Simulation summary

formula; symmetry; case; method; result
Cs₂TlBiBr₆; P4/m; -; r²SCAN+rVV10; E_form -1.33 eV atom⁻¹
CuAl2S4; -; sheet, two layers, turned 180°, S over S; r²SCAN+D3(BJ); DOS near EF (about ±0.2 eV) 0.267 states/eV per atom
LiAl₂; Fd3̄m; -; DFT-r2SCAN; "density ρ 1.84 g/cm³; atomization energy per atom 2.96 eV atom⁻¹; DOS at the Fermi level 0.37 per eV per atom"
YAlN2; P3m1; -; PET-OMat-S (machine-learned potential); wavenumber of the lowest-lying optical phonon at the Brillouin zone centre (negative if imaginary) 170.8 cm^-1